First-principles data

crystal & space group & method & bulk elastic modulus [GPa] \\
\hline
Li$_{2}$Cu$_{4}$Cd$_{4}$ZnIn$_{4}$GeSe$_{16}$ & Pmm2 & r2SCAN+rVV10 & 52 \\